r2SCAN+rVV10 with HSE06 band edges gives I4/mmm CaO2(001) on Pbam Ca2SnO4(101) a valence band step from Ca2SnO4 to CaO2 of 0.196 eV and a conduction band step from Ca2SnO4 to CaO2 of 0.832 eV.
r²SCAN gives Ag2Au5Zn5 (C2/m) an abs. cross section per particle volume (small sphere in water, 400–700 nm) of 18 μm²/μm³ and an abs. cross section per particle volume (small sphere in water, 700–1350 nm) of 1.6 μm²/μm³.
r2SCAN+rVV10 shifted to the HSE06 gap gives Fr2PuCl6 (P-3m1) an ordinary refractive index at 589 nm of 1.81 and an index of refraction along c at a wavelength of 589 nm of 1.82.
r2SCAN+rVV10 with HSE06 band edges predicts that a film of cubic Au(111) on trigonal MgI2(0001), lattice match 2 (remark: this method failed a lab check: a barrier's change between two metals on one substrate) has a Schottky barrier to the conduction band of 1.92 eV and a Schottky barrier to the valence band of 2.21 eV.
r²SCAN predicts that Ca3Cu2Zn2P4 (P-3m1) has a magnitude of the Zn quadrupole coupling constant of 4.95 MHz and a highest-frequency Zn NQR line of 1.49 MHz.
LDA gives a neutral vacant nitrogen site (site 8 of 8) in ordered Hf0.375Zr0.5Ti0.125N (Cm) (48-atom cell) a density of electronic states g(E) within roughly 0.4 eV on either side of the Fermi level of 0.340 states/eV per atom.
r²SCAN predicts that ordered Zn0.5Cd0.5S (P4/mmm) has a density of electronic states g(E) within roughly 0.4 eV on either side of the Fermi level of 0.169 states/eV per atom and a highest Gamma-point phonon wavenumber of the calculated cell of 295.0 cm-1.
r²SCAN gives Sc6Nb3C8 (P1) (remark: the magnetic order is undecided) a largest atom-resolved magnetic moment of 0.06 μB, a saturation magnetization of 0.05 T and a Fermi-level spin polarization magnitude of 58 %.
r2SCAN+U predicts that CoF3 (C2) has an elastic tensor component C11 of 68.1 GPa, an elastic tensor component C12 of -19.1 GPa, an elastic tensor component C13 of 36.6 GPa, an elastic tensor component C22 of 75.9 GPa, an elastic tensor component C23 of 40.6 GPa and an elastic tensor component C33 of 184 GPa.
r2SCAN+rVV10 predicts that Y2PI2 (P-3m1) has a Re εr at 633 nm wavelength of 5.9 and an imaginary part of the dielectric constant at a wavelength of 633 nm of 0.45.
GGA-PBEsol predicts that LaPtSb (I41md) has a ρλ figure of merit for basal-plane transport of 21.76 10⁻¹⁶ Ω m², a ρ × λ parallel to the c axis of 41.79 10⁻¹⁶ Ω m², a νH of 0.397, a speed of sound (longitudinal, polycrystalline) of 3.653 km s⁻¹, a polycrystalline transverse sound velocity of 1.508 km s⁻¹ and a Debye temperature derived from elastic moduli of 173.4 K.
HSE gives TaNb3Ru (Cm) a calculated bandgap of 0.00 eV.